Calculated properties

1. tetragonal Sr2CoScAsO3 [#129]: HSE06 calculated energy gap for one spin direction 1.11 eV
2. Cr2Se3 [C2/m]: HSE06 calculated energy gap for one spin direction 1.94 eV
3. Rb3Li2CuF9 [P-3m1]: HSE06 calculated energy gap for one spin direction 3.57 eV
4. YAg3Ti4O12 [Im-3]: HSE06 calculated energy gap for one spin direction 2.75 eV
5. orthorhombic Ba10TiRu4O20 [#42]: HSE06 calculated energy gap for one spin direction 1.22 eV
6. cubic Sr4Fe3InO12 [#229]: HSE06 calculated energy gap for one spin direction 2.48 eV
7. monoclinic NaAg2IrCl8 [#10]: HSE06 calculated energy gap for one spin direction 3.61 eV
8. rhombohedral Mg2FePtO6 [#146]: HSE06 calculated energy gap for one spin direction 3.75 eV